Simulation summary

Q: What does r2SCAN give for Y2PSe (I41/amd)?
A: The Fermi-level density of states is 0.32 per eV per atom.

Task: estimate the r2SCAN result for CaAlGe (P63/mmc).
Answer: Fermi-level density of states 0.20 per eV per atom

Task: estimate the r2SCAN result for trigonal HfTi3C2Sb2 (No. 156).
Answer: Fermi-level density of states 0.62 per eV per atom

Q: What does r2SCAN give for Ba7Ga(BO3)6 (R-3)?
A: The Fermi-level density of states is 0.39 per eV per atom.

Task: estimate the r2SCAN result for tetragonal YCu4P2 (No. 136).
Answer: Fermi-level density of states 0.23 per eV per atom

Task: estimate the r²SCAN+rVV10 result for orthorhombic ZrTe3 (No. 63).
Answer: Fermi-level density of states 0.27 per eV per atom

Q: What does r2SCAN give for monoclinic Li2CeFeH8 (No. 10)?
A: The Fermi-level density of states is 0.16 per eV per atom.

Task: estimate the r2SCAN result for orthorhombic Sc6MgZn5 (No. 71).
Answer: Fermi-level density of states 0.77 per eV per atom

Task: estimate the r2SCAN result for orthorhombic RhSe2 (No. 58).
Answer: Fermi-level density of states 0.79 per eV per atom

Task: estimate the r2SCAN result for orthorhombic VW3Mo2 (No. 65).
Answer: Fermi-level density of states 0.45 per eV per atom

Task: estimate the r2SCAN result for rhombohedral AuHfN (No. 166).
Answer: Fermi-level density of states 0.011 per eV per atom

Task: estimate the r2SCAN result for YMn6Ga2Sn4 (P6/mmm).
Answer: Fermi-level density of states 0.41 per eV per atom

Task: estimate the r2SCAN result for tetragonal Hf2TiIn (No. 123).
Answer: Fermi-level density of states 0.35 per eV per atom

Q: What does r2SCAN give for filled skutterudite CaFe4As12?
A: The Fermi-level density of states is 0.34 per eV per atom.

Q: What does r2SCAN give for Ag5TeS6 (C2/m)?
A: The Fermi-level density of states is 0.57 per eV per atom.

Task: estimate the r2SCAN result for monoclinic MgZnAl3 (No. 11).
Answer: Fermi-level density of states 0.35 per eV per atom

Task: estimate the r2SCAN result for Ba2Au3ZnIn4 (P-4m2).
Answer: Fermi-level density of states 0.53 per eV per atom

Q: What does r2SCAN give for hexagonal ZrCo5Si3 (No. 176)?
A: The Fermi-level density of states is 0.47 per eV per atom.

Q: What does r2SCAN give for monoclinic La2Co (No. 12)?
A: The Fermi-level density of states is 0.65 per eV per atom.

Task: estimate the r2SCAN result for Ti4ZnAlN2 (P-6m2).
Answer: Fermi-level density of states 0.38 per eV per atom

Q: What does r2SCAN give for monoclinic LaTaSe3 (No. 12)?
A: The Fermi-level density of states is 0.34 per eV per atom.

Task: estimate the r2SCAN result for tetragonal Ca2IrSi2 (No. 127).
Answer: Fermi-level density of states 0.31 per eV per atom

Task: estimate the r2SCAN result for rhombohedral Ba6Ca7 (No. 166).
Answer: Fermi-level density of states 0.70 per eV per atom

Task: estimate the r2SCAN result for VMn6Ga3 (P21/m).
Answer: Fermi-level density of states 0.52 per eV per atom

Q: What does r2SCAN give for PdPt6Sb2 (Immm)?
A: The Fermi-level density of states is 0.56 per eV per atom.

Q: What does r2SCAN give for monoclinic Ta5Nb5Si6 (No. 8)?
A: The Fermi-level density of states is 0.46 per eV per atom.

Q: What does r²SCAN+rVV10 give for monoclinic NiPtS4 (No. 12)?
A: The Fermi-level density of states is 0.24 per eV per atom.

Task: estimate the r²SCAN+U result for monoclinic V2MoF8 (No. 12).
Answer: Fermi-level density of states 0.70 per eV per atom

Task: estimate the r2SCAN result for hexagonal SrPdSn (No. 189).
Answer: Fermi-level density of states 0.44 per eV per atom

Q: What does r2SCAN give for triclinic Eu3NpO7 (No. 2)?
A: The Fermi-level density of states is 0.90 per eV per atom.

Task: estimate the r2SCAN result for cubic La7Al (No. 225).
Answer: Fermi-level density of states 1.09 per eV per atom

Task: estimate the r2SCAN result for cubic Ru2MnAl (No. 225).
Answer: Fermi-level density of states 0.41 per eV per atom